Ta5W (P-3m1), at 4 GPa by SevenNet-l3i5 (machine-learned potential) => lowest zone-center optical phonon frequency (negative if imaginary) 83.62 cm^-1